Crystal  Symmetry  Theory  Mean interatomic distance between indium and its 8 nearest neighbouring atoms [Å]
In2AlIr3Ru3Zr3  #44  r²SCAN  2.805